When 4H-CSi (P63mc, No. 186) is calculated with r2SCAN, the unit-cell volume is 82.65 Å³, the number of formula units Z is 4 and the volume per atom is 10.33 Å³. When cerussite (CO3Pb) is calculated with r2SCAN, the volume of the conventional unit cell (Z = 4) is 269.8 Å³. When fcc Co is calculated with r2SCAN, the unit cell volume (4 atoms) is 43.41 Å³ and the volume per atom is 10.85 Å³. When Y3AsTe3 (I4132) is calculated with r2SCAN+rVV10, the volume of the conventional unit cell is 1743 Å³ and the number of atoms in the cell is 56.